Computed values

## trigonal YZrSbO₆ (#163)
MACE-MPA-0 (machine-learned potential) results
conventional cell volume (Z = 2): 246.8 Å³
volume per atom: 13.71 Å³

## trigonal zirconium mononitride (#164)
r2SCAN+rVV10 results
unit-cell volume (40 atoms): 479.6 Å³

## triclinic AlIn₃N₂PAs (#1)
PET-MAD-S 1.6 (machine-learned potential) results
cell volume V (8 atoms): 152.0 Å³

## CaAgP (P-62m)
r2SCAN results
cell volume: 179.1 Å³
number of atoms in the cell: 9

## monoclinic LaCCl (#12)
r2SCAN results
unit-cell volume: 288.6 Å³
number of formula units Z: 4

## rhombohedral lithium gold chloride Li₂AuCl₃ (#166)
r2SCAN+D4 results
unit cell volume (hexagonal axes, 18 atoms): 349.2 Å³

## tetragonal intermetallic TiAu₈ (#139)
PBEsol results
volume of the unit cell (18 atoms): 303.9 Å³

## orthorhombic copper nickel tin sulfide CuNi₃Sn₂S₈ (#44)
r2SCAN results
unit cell volume (28 atoms): 509.3 Å³
volume per atom: 18.19 Å³